With MACE-MPA-0 (machine-learned potential), we obtain for Li$_2$NaN [I-4m2] an enthalpy of formation of -0.16 eV/atom.
Calculations on BaPt3Ga2 [P6/mmm] with DFT-r2SCAN yield a Ga 4p orbital occupancy per atom of 2.3 and a centroid of the occupied Ga 4p PDOS (E$_F$ = 0) of -4.00 eV.
Calculations on Cu$_{62}$Y$_{38}$ glass (at.%) with DFT-r2SCAN (remark: a learned potential made the glass; this method failed its lab check) yield a combined electronic and vibrational thermal conductivity at 100 K of 2.15 W/(m·K), a combined electronic and vibrational thermal conductivity at 150 K of 3.06 W/(m·K), a combined electronic and vibrational thermal conductivity at 200 K of 3.95 W/(m·K), a combined electronic and vibrational thermal conductivity at 250 K of 4.83 W/(m·K), a combined electronic and vibrational thermal conductivity at 400 K of 7.44 W/(m·K) and a combined electronic and vibrational thermal conductivity at 500 K of 9.16 W/(m·K).
Calculations on the (101) surface of AuCu [I41/amd] (10.3 Å film) with DFT-PBEsol yield a near-Fermi-level density of states (DOS, window half-width ≈ 0.2 eV) of 0.305 states/eV per atom.
Calculations on K$_2$CaSe$_2$ [P-3m1] with GLLB-SC yield an average electron effective mass of 0.32 m₀.
Calculations on TiV2CN2 [Cm] with SevenNet-l3i5 (machine-learned potential) yield a lowest optical phonon frequency at Γ (imaginary shown as negative) of 201.7 cm⁻¹.
With DFT-r2SCAN, we obtain for CaGa2As2 [R-3m] an occupied As 4p band centre relative to the VBM of -3.72 eV.
With r2SCAN+U+rVV10, we obtain for Mn$_2$CdCs$_3$Cl$_9$ [P-3m1] a ΔE$_{hull}$ of 3 meV/atom and a theoretical density of 3.85 g/cc.
Calculations on Y2MnGa8 [#123] with DFT-r2SCAN yield a largest magnetic moment from the spin density integrated over an atomic sphere of 2.96 μB.
With DFT-PBEsol, we obtain for InCs$_2$Sb [P2$_1$/m] (uniaxial [010] strain of -0.5%) a calculated direct band gap of 0.294 eV.
With r2SCAN+rVV10, we obtain for ScCu$_2$Sb$_2$O$_4$Se$_2$ [I4/mmm] a net magnetic moment μ of 0.00 μB/atom.
With r2SCAN+rVV10, we obtain for C$_6$H$_8$BrNO [P2$_1$/c] a ΔE$_{hull}$ of 165 meV/atom, an energy of cohesion of 4.63 eV/atom and a theoretical density of 1.77 g/cc.